Calculated properties

## Mg<sub>2</sub>HgCdS<sub>4</sub>(001) surface (space group I-42m), terminated by a half-occupied layer of HgCd, with 2 S beneath, from the bulk band edges
HSE06 results
surface electron affinity: 4.2 eV

## C<sub>6</sub>H<sub>12</sub>N<sub>2</sub>O<sub>6</sub>P<sub>2</sub>Zn<sub>2</sub>(10-1) surface (space group P2<sub>1</sub>/c), H-terminated, with a half-occupied layer of C, N and OH beneath, from the bulk band edges
r2SCAN+rVV10 results
surface electron affinity: 0.6 eV

## Ca5Si2N6 (space group C2/m), (001) surface, ending in half a plane of Ca over Si, from the bulk band edges
r2SCAN results
remark: The ionisation energy lies outside the usual range, so it may be wrong
surface electron affinity: -1.4 eV

## Sr<sub>5</sub>CaO<sub>6</sub>(131) surface (space group C2/m), Sr<sub>5</sub>CaO<sub>6</sub>-terminated, with Sr<sub>5</sub>CaO<sub>6</sub> beneath, from the bulk band edges
HSE06 results
surface electron affinity: -0.2 eV

## Pb<sub>3</sub>SnS<sub>3</sub>Se(11-20) surface (space group R3m), thickness t = 8.4 Å
r2SCAN results
surface electron affinity: 3.2 eV

## Li<sub>2</sub>S(010) surface (space group Pnma), thickness t = 5.6 Å
HSE06 results
surface electron affinity: 1.8 eV

## C<sub>3</sub>H<sub>4</sub>KN<sub>3</sub>OS<sub>3</sub>(101) surface (space group P-1), KH-terminated, with 2 O, S, H and KC<sub>6</sub>H<sub>6</sub>N<sub>5</sub>S<sub>2</sub> beneath, from the bulk band edges
HSE06 results
surface electron affinity: 2.9 eV

## Li4NpO5 (space group I4/m), (101) surface, ending in O over Li, O and Np, from the bulk band edges
r2SCAN results
surface electron affinity: 3.1 eV

## chalcopyrite InAlAs<sub>2</sub>(101) surface (space group I-42d), terminated by a half-occupied layer of As, with In beneath, from the bulk band edges
HSE06 results
surface electron affinity: 3.6 eV

## Ba<sub>4</sub>TeSe<sub>2</sub>S(110) surface (space group Imma), Ba<sub>4</sub>TeSe<sub>2</sub>S-terminated, with Ba<sub>4</sub>TeSe<sub>2</sub>S beneath, from the bulk band edges
r2SCAN+rVV10 results
surface electron affinity: 2.5 eV

## V<sub>2</sub>O<sub>3</sub>(011) surface (space group Iba2), VO<sub>2</sub>-terminated, with V<sub>2</sub>O<sub>2</sub> beneath, from the bulk band edges
r2SCAN+U results
surface electron affinity: 3.4 eV

## CaAg<sub>2</sub>S<sub>2</sub>(11-20) surface (space group P-3m1), thickness t = 8.3 Å
TM results
surface electron affinity: 3.7 eV

## GdH<sub>3</sub>(0001) surface (space group P-3c1), terminated by 3 H, with H beneath, from the bulk band edges
HSE06 results
surface electron affinity: 4.3 eV

## Ruddlesden-Popper Ba<sub>2</sub>ZrO<sub>4</sub>(101) surface (space group I4/mmm), terminated by a half-occupied layer of O, with Ba beneath, from the bulk band edges
HSE06 results
surface electron affinity: 0.4 eV

## Ba<sub>3</sub>Zn<sub>6</sub>Si<sub>4</sub>TeO<sub>20</sub>(010) surface (space group C2/m), terminated by a half-occupied layer of O, with Si<sub>2</sub>O<sub>4</sub> beneath, from the bulk band edges
HSE06 results
surface electron affinity: 3.2 eV

## Mg2ZnSeS2 (space group Cmc21), (100) surface, ending in ZnSe over S, from the bulk band edges
r2SCAN results
surface electron affinity: 3.5 eV

## chalcopyrite CdSiP<sub>2</sub>(110) surface, P-terminated, with CdSi beneath, from the bulk band edges
r2SCAN results
surface electron affinity: 4.0 eV

## Rb<sub>2</sub>CaBr<sub>4</sub>(010) surface (space group C2/m), thickness t = 10.8 Å
HLE17 results
surface electron affinity: 2.7 eV

## AgCuGa<sub>2</sub>Se<sub>4</sub>(110) surface (space group I-4), AgGaSe<sub>2</sub>-terminated, with Se beneath, from the bulk band edges
HSE06 results
surface electron affinity: 4.5 eV

## CdZnTe<sub>2</sub>(001) surface (space group P-4m2), terminated by a half-occupied layer of Zn, with Te beneath, from the bulk band edges
r2SCAN+rVV10 results
surface electron affinity: 3.9 eV

## Ba<sub>2</sub>SnS<sub>3</sub>F<sub>2</sub>(011) surface (space group Pnma), Ba-terminated, with S beneath, from the bulk band edges
HSE06 results
surface electron affinity: 2.1 eV

## HgCd<sub>2</sub>S<sub>3</sub>(010) surface (space group Cmc2<sub>1</sub>), HgCd<sub>2</sub>S<sub>3</sub>-terminated, with HgCd<sub>2</sub>S<sub>3</sub> beneath, from the bulk band edges
r2SCAN+rVV10 results
surface electron affinity: 5.2 eV

## pekovite (SrSi<sub>2</sub>B<sub>2</sub>O<sub>8</sub>), (001)-oriented surface, terminated by 2 O, with SrB<sub>2</sub>O beneath, from the bulk band edges
r2SCAN results
surface electron affinity: 1.0 eV

## Ba<sub>3</sub>Si<sub>2</sub>B<sub>6</sub>O<sub>16</sub>(121) surface (space group P-1), O-terminated, with O and SiB<sub>2</sub>O<sub>5</sub> beneath, from the bulk band edges
HSE06 results
surface electron affinity: 0.2 eV

## Zn<sub>4</sub>TeSe<sub>3</sub>(10-116) surface (space group R3m), Zn<sub>4</sub>TeSe<sub>3</sub>-terminated, with Zn<sub>4</sub>TeSe<sub>3</sub> beneath, from the bulk band edges
HSE06 results
surface electron affinity: 3.9 eV